tetragonal SrTiO3 [I4/mcm], Ti on Sr's site; r²SCAN with HSE06 band edges (remark: further charges may be stable; By its imaginary polar vibration the perfect crystal would distort at 0 K, and these numbers are for the undistorted form); zero phonon line (hole capture at charge +1): 2.74 eV; relaxation energy (hole capture at charge +1): 0.79 eV; mean phonon energy (hole capture at charge +1): 70 meV; lower bound on the Huang Rhys factor (hole capture at charge +1): 11.3; classical barrier to nonradiative capture (hole capture at charge +1): 1.19 eV; emission peak if radiative (hole capture at charge +1): 1.94 eV
AgZnVO4 [I-4], Nd on Ag's site; r²SCAN with HSE06 band edges (remark: further charges may be stable); zero phonon line (hole capture at charge +1): 2.30 eV; relaxation energy (hole capture at charge +1): 0.54 eV; mean phonon energy (hole capture at charge +1): 77 meV; lower bound on the Huang Rhys factor (hole capture at charge +1): 7.0; classical barrier to nonradiative capture (hole capture at charge +1): 1.43 eV; emission peak if radiative (hole capture at charge +1): 1.76 eV
orthorhombic Li2O [Pnma], N replacing O (NO); r²SCAN with HSE06 band edges; zero phonon line (electron capture at charge 0): 4.81 eV; mean phonon energy (electron capture at charge 0): 78 meV; emission peak if radiative (electron capture at charge 0): 3.59 eV
chalcopyrite CuGaS2, Co replacing Cu (CoCu); r²SCAN with HSE06 band edges; zero phonon line (electron capture at charge +1): 1.10 eV; relaxation energy (electron capture at charge +1): 0.22 eV; mean phonon energy (electron capture at charge +1): 25 meV; lower bound on the Huang Rhys factor (electron capture at charge +1): 8.8; classical barrier to nonradiative capture (electron capture at charge +1): 0.89 eV; emission peak if radiative (electron capture at charge +1): 0.88 eV
B-Ta2O5, C interstitial (C_i); r²SCAN with HSE06 band edges; zero phonon line (hole capture at charge 0): 2.93 eV; relaxation energy (hole capture at charge 0): 1.52 eV; emission peak if radiative (hole capture at charge 0): 1.41 eV; emission width at 300 K (hole capture at charge 0): 0.85 eV
rhombohedral Al4B6O15 [R3], Al interstitial (Al_i); r²SCAN with HSE06 band edges (remark: further charges may be stable); zero phonon line (electron capture at charge +3): 4.33 eV; relaxation energy (electron capture at charge +3): 2.22 eV; mean phonon energy (electron capture at charge +3): 48 meV; lower bound on the Huang Rhys factor (electron capture at charge +3): 46.2; classical barrier to nonradiative capture (electron capture at charge +3): 0.50 eV; emission peak if radiative (electron capture at charge +3): 2.12 eV
monoclinic Ba2TiOF6 [Cc], Ba vacancy (VBa), site 4a at 0 0.12 0; r²SCAN with HSE06 band edges (remark: further charges may be stable); zero phonon line (electron capture at charge -1): 3.44 eV; relaxation energy (electron capture at charge -1): 2.36 eV; mean phonon energy (electron capture at charge -1): 49 meV; lower bound on the Huang Rhys factor (electron capture at charge -1): 48.6; classical barrier to nonradiative capture (electron capture at charge -1): 0.12 eV; emission peak if radiative (electron capture at charge -1): 1.08 eV
Mg3HgSe4 [P-43m], Li on Hg's site; r²SCAN+rVV10 with HSE06 band edges (remark: further charges may be stable); zero phonon line (electron capture at charge 0): 1.70 eV; relaxation energy (electron capture at charge 0): 0.66 eV; mean phonon energy (electron capture at charge 0): 26 meV; lower bound on the Huang Rhys factor (electron capture at charge 0): 25.8; classical barrier to nonradiative capture (electron capture at charge 0): 0.41 eV; emission peak if radiative (electron capture at charge 0): 1.04 eV
chalcopyrite ZnSnP2 [I-42d], P on Zn's site; r²SCAN with HSE06 band edges; zero phonon line (hole capture at charge 0): 1.00 eV; relaxation energy (hole capture at charge 0): 0.24 eV; mean phonon energy (hole capture at charge 0): 24 meV; classical barrier to nonradiative capture (hole capture at charge 0): 0.59 eV; emission peak if radiative (hole capture at charge 0): 0.76 eV; emission width at 300 K (hole capture at charge 0): 0.27 eV
Zn2SnO4 [P4122], O vacancy, site 8d at 0.01 0.26 0.76; DD-RSH-CAM (remark: further charges may be stable); zero phonon line (hole capture at charge +1): 3.43 eV; relaxation energy (hole capture at charge +1): 1.29 eV; mean phonon energy (hole capture at charge +1): 49 meV; lower bound on the Huang Rhys factor (hole capture at charge +1): 26.1; classical barrier to nonradiative capture (hole capture at charge +1): 0.89 eV; emission peak if radiative (hole capture at charge +1): 2.14 eV
monoclinic BaSi(PO4)2 [C2/m], N replacing O (NO), site 8j at 0.02 0.25 0.33; r²SCAN with HSE06 band edges (remark: further charges may be stable); zero phonon line (electron capture at charge 0): 4.58 eV; relaxation energy (electron capture at charge 0): 1.48 eV; mean phonon energy (electron capture at charge 0): 94 meV; lower bound on the Huang Rhys factor (electron capture at charge 0): 15.7; emission peak if radiative (electron capture at charge 0): 3.10 eV
hexagonal Rb2ThF6 [P-62m], Th-on-Rb antisite defect (ThRb); r²SCAN with HSE06 band edges; zero phonon line (hole capture at charge +2): 7.23 eV; relaxation energy (hole capture at charge +2): 0.83 eV; mean phonon energy (hole capture at charge +2): 48 meV; lower bound on the Huang Rhys factor (hole capture at charge +2): 17.1; classical barrier to nonradiative capture (hole capture at charge +2): 12.39 eV; emission peak if radiative (hole capture at charge +2): 6.40 eV
orthorhombic perovskite SrZrO3 [Pnma], Li replacing Sr (LiSr); DD-RSH-CAM; zero phonon line (electron capture at charge 0): 4.84 eV; relaxation energy (electron capture at charge 0): 1.53 eV; mean phonon energy (electron capture at charge 0): 53 meV; lower bound on the Huang Rhys factor (electron capture at charge 0): 29.1; classical barrier to nonradiative capture (electron capture at charge 0): 1.79 eV; emission peak if radiative (electron capture at charge 0): 3.31 eV
HP2-SiS2 [P21/c], P on Si's site, site 4e at 0.2 0.13 0.66; r²SCAN with HSE06 band edges; zero phonon line (hole capture at charge 0): 2.44 eV; relaxation energy (hole capture at charge 0): 1.04 eV; mean phonon energy (hole capture at charge 0): 35 meV; lower bound on the Huang Rhys factor (hole capture at charge 0): 29.8; classical barrier to nonradiative capture (hole capture at charge 0): 0.47 eV; emission peak if radiative (hole capture at charge 0): 1.40 eV
BaAlNbO5 [C2/c], Nb on Al's site; r²SCAN with HSE06 band edges (remark: further charges may be stable); zero phonon line (hole capture at charge +1): 3.71 eV; relaxation energy (hole capture at charge +1): 0.81 eV; mean phonon energy (hole capture at charge +1): 90 meV; lower bound on the Huang Rhys factor (hole capture at charge +1): 8.9; classical barrier to nonradiative capture (hole capture at charge +1): 2.61 eV; emission peak if radiative (hole capture at charge +1): 2.90 eV
trigonal SrBi2O6 [P-31m], O vacancy (VO); r²SCAN with HSE06 band edges; zero phonon line (hole capture at charge +1): 1.65 eV; mean phonon energy (hole capture at charge +1): 43 meV; classical barrier to nonradiative capture (hole capture at charge +1): 0.20 eV
triclinic C4H12CaO10 [P-1], N replacing O (NO), site 2i at 0.18 0.52 0.41; r²SCAN+rVV10 with HSE06 band edges (remark: further charges may be stable); zero phonon line (electron capture at charge 0): 3.71 eV; relaxation energy (electron capture at charge 0): 1.80 eV; mean phonon energy (electron capture at charge 0): 128 meV; lower bound on the Huang Rhys factor (electron capture at charge 0): 14.1; emission peak if radiative (electron capture at charge 0): 1.91 eV
monoclinic As2TeSe2 [C2/m], Se vacancy (VSe), site 4i at 0.14 0 0.97; r²SCAN+rVV10 with HSE06 band edges (remark: further charges may be stable; The perfect crystal gains by a distortion that a defect or a carrier set off in another calculation, so it is probably unstable at 0 K, and these numbers are for the undistorted form); zero phonon line (electron capture at charge +1): 0.64 eV; relaxation energy (electron capture at charge +1): 0.41 eV; mean phonon energy (electron capture at charge +1): 14 meV; lower bound on the Huang Rhys factor (electron capture at charge +1): 29.0; classical barrier to nonradiative capture (electron capture at charge +1): 0.03 eV
triclinic Ca4TiN4 [P-1], N vacancy (VN), site 2i at 0.03 0.29 0.89; r²SCAN with HSE06 band edges (remark: further charges may be stable); zero phonon line (electron capture at charge +3): 1.57 eV; relaxation energy (electron capture at charge +3): 0.42 eV; mean phonon energy (electron capture at charge +3): 46 meV; lower bound on the Huang Rhys factor (electron capture at charge +3): 9.0; classical barrier to nonradiative capture (electron capture at charge +3): 0.81 eV; emission peak if radiative (electron capture at charge +3): 1.16 eV
monoclinic Ca3WO6 [P21/c], La replacing Ca (LaCa), site 4e at 0.23 0.06 0.74; HSE06 (remark: further charges may be stable); zero phonon line (hole capture at charge 0): 4.24 eV; relaxation energy (hole capture at charge 0): 0.94 eV; mean phonon energy (hole capture at charge 0): 84 meV; lower bound on the Huang Rhys factor (hole capture at charge 0): 11.3; classical barrier to nonradiative capture (hole capture at charge 0): 2.89 eV; emission peak if radiative (hole capture at charge 0): 3.30 eV
Sr4BiI5 [C2/m], C on Bi's site; r²SCAN+rVV10 with HSE06 band edges (remark: further charges may be stable); zero phonon line (electron capture at charge 0): 1.19 eV; relaxation energy (electron capture at charge 0): 0.41 eV; mean phonon energy (electron capture at charge 0): 14 meV; lower bound on the Huang Rhys factor (electron capture at charge 0): 28.7; classical barrier to nonradiative capture (electron capture at charge 0): 0.38 eV; emission peak if radiative (electron capture at charge 0): 0.78 eV